First-principles data

When Ba2La2CuGa3 (Pmm2) is calculated with r²SCAN+rVV10, the cell volume V (8 atoms) is 235.3 Å³.

When KAgF3 (Pm-3m) is calculated with SevenNet-0 (machine-learned potential), the unit cell volume is 84.47 Å³ and the number of atoms in the cell is 5.

When K₂NaLiSSe (Pmm2) is calculated with PET-OMAD-S (machine-learned potential), the unit cell volume is 148.9 Å³ and the number of formula units Z is 1.

When V₆FeNi (Pm3̄) is calculated with DFT (PBE), the unit cell volume (Z = 1) is 101.0 Å³.